Simulation summary

Compound & Symmetry & Functional & Magnetic moment [μB/atom] \\
\hline
RbSbF6 & R-3 & PBE0 & 0.0 \\
NaLi$_{2}$Mg$_{3}$N$_{3}$ & I$\bar{4}$m2, #119 & r²SCAN & 0.0 \\
BeTi(PO$_{4}$)$_{2}$ & C2, #5 & r²SCAN & 0.0 \\
La4Pt2CdAs3 & P3m1 & r²SCAN & 0.0 \\